DFT results

optB88-vdW gives tetragonal LuGeS (P4/nmm) a cell volume V (Z = 2) of 120.3 Å³ and a volume per atom of 20.05 Å³.
r2SCAN predicts that hcp Tc has a cell volume V of 28.45 Å³ and a number of atoms in the cell of 2.
HSEsol predicts that orthorhombic TaYO4 (Cmc21) has a cell volume V of 307.8 Å³ and a number of atoms in the cell of 24.
r2SCAN predicts that ZrFe2Co6Al3 (Immm) has a cell volume V (Z = 2) of 291.6 Å³ and a volume per atom of 12.15 Å³.
SevenNet-0 (machine-learned potential) gives monoclinic AlZrHfN3 (C2) a cell volume V (Z = 2) of 134.1 Å³.
vdW-DF-cx predicts that 1T-PtSe2 (P-3m1) has a cell volume V (Z = 1) of 62.45 Å³.
MS2 gives cubic ScF3 (Pm-3m) a cell volume V (Z = 1) of 66.55 Å³.
r2SCAN gives cubic YKCs2H6 (Fm-3m) a cell volume V (40 atoms) of 894.4 Å³.
r2SCAN predicts that tetragonal NiZr2Mg (P4mm) has a cell volume V (Z = 1) of 76.92 Å³.
PET-OMat-S+D3(BJ) (machine-learned potential) predicts that cubic Ag2O (Pn-3m) has a cell volume V (Z = 2) of 107.4 Å³.
SevenNet-0 (machine-learned potential) gives trigonal Ga2NP (P3m1) a cell volume V (4 atoms) of 67.23 Å³.
r2SCAN gives tetragonal NbLaN2 (P4/nmm) a cell volume V of 124.6 Å³ and a number of atoms in the cell of 8.
HSE06 gives monoclinic Ni10Mg2As3P (C2) a cell volume V of 412.5 Å³ and a number of formula units Z of 2.
PBEsol gives In4GeS3 (I4/mmm) a cell volume V (Z = 2) of 346.1 Å³.
MACE-MPA-0 (machine-learned potential) predicts that tetragonal BiLi6As (P4/mmm) has a cell volume V of 132.7 Å³ and a number of atoms in the cell of 8.
PBE predicts that cubic PbGa2 (Fd-3m) has a cell volume V (24 atoms) of 562.8 Å³.
HSE06 gives tetragonal CdCu2Cl4 (I-42m) a cell volume V of 347.2 Å³, a number of atoms in the cell of 14 and a volume per atom of 24.80 Å³.
r2SCAN predicts that B8 BaO has a cell volume V (Z = 2) of 82.17 Å³.
r2SCAN predicts that Na3Au2Sn (Fmm2) has a cell volume V of 559.0 Å³ and a number of atoms in the cell of 24.
PBE predicts that chalcopyrite CuTlSe2 has a cell volume V of 427.4 Å³ and a number of formula units Z of 4.
MACE-MPA-0 (machine-learned potential) gives trigonal Cr3Ta2CN4 (P3m1) a cell volume V of 95.52 Å³ and a number of formula units Z of 1.
r2SCAN predicts that monoclinic BaPO3 (C2/m) has a cell volume V of 273.0 Å³ and a number of formula units Z of 4.
r²SCAN+rVV10 gives orthorhombic Th5CdSe4 (Cmcm) a cell volume V of 1066 Å³ and a number of atoms in the cell of 40.
optPBE-vdW gives hexagonal Al3In2RhY3 (P-62m) a cell volume V of 199.3 Å³ and a number of atoms in the cell of 9.
optB88-vdW predicts that Sn3C2Ge (Imm2) has a cell volume V of 250.8 Å³ and a number of formula units Z of 2.
PET-OMAD-S (machine-learned potential) predicts that rhombohedral ordered Ga0.5Al0.5N (R-3m) has a cell volume V (hexagonal axes) of 106.2 Å³, a number of atoms in the cell of 12 and a volume per atom of 8.853 Å³.
vdW-DF3-opt2 predicts that tetragonal VTaTi2Ge2 (P-4m2) has a cell volume V (6 atoms) of 94.73 Å³.
vdW-DF2 predicts that D022 MoNi3 (I4/mmm) has a cell volume V (8 atoms) of 102.2 Å³ and a volume per atom of 12.78 Å³.
r²SCAN+rVV10 predicts that monoclinic Bi3SbS6 (P21/m) has a cell volume V (20 atoms) of 506.8 Å³.
BLYP gives hexagonal Al5Mo (P6322) a cell volume V of 192.5 Å³, a number of formula units Z of 2 and a volume per atom of 16.04 Å³.
MACE-MPA-0 (machine-learned potential) gives monoclinic Mg2BN2Cl (C2/c) a cell volume V of 370.2 Å³, a number of formula units Z of 4 and a volume per atom of 15.43 Å³.
r2SCAN gives cubic Sn4Fe4Ru3OsZr4 (P-43m) a cell volume V (Z = 1) of 253.9 Å³.